Calculated properties

Formula, Space group, Functional, Shear modulus [GPa], Young's modulus [GPa]
Zr3TeO8, Pca21, r²SCAN, 41, 108